DFT results

r2SCAN+rVV10 predicts that a (10-11)-oriented surface of NiSnP2S6 (#146) has an E_surf of 0.21 J/m².